First-principles data

| formula | symmetry | method | result |
|---|---|---|---|
| MgGa2Br2Cl6 | P-3 | r2SCAN+rVV10 | hull distance 39 meV per atom; atomization energy per atom 3.17 eV atom⁻¹; density 2.57 g/cm3 |
| NbHPo2 | R3m, rhombohedral | r2SCAN+rVV10 | hull distance 0.0 meV per atom; atomization energy per atom 3.84 eV atom⁻¹; density 9.65 g/cm3; energy of formation including the spin-orbit interaction -0.263 eV atom⁻¹ |
| Na2SnGeO5 | P4/nmm, tetragonal | DFT-r2SCAN | hull distance 45 meV per atom; atomization energy per atom 4.49 eV atom⁻¹; density 4.47 g/cm3; energy of formation including the spin-orbit interaction -1.874 eV atom⁻¹ |
| CaEuH2I2 | P4mm | r2SCAN+rVV10 | hull distance 4 meV per atom; atomization energy per atom 3.35 eV atom⁻¹; density 5.13 g/cm3; energy of formation including the spin-orbit interaction -1.311 eV atom⁻¹ |